Computed values

FeCo3Al2 (space group P4/mmm); r2SCAN; formation energy -0.42 eV/atom
Heusler TiCo2Al (space group #225), substitutional Pb impurity at the Al site (Pb_Al), substitution level 1/8; MACE-MPA-0 (machine-learned potential); substitution energy 2.69 eV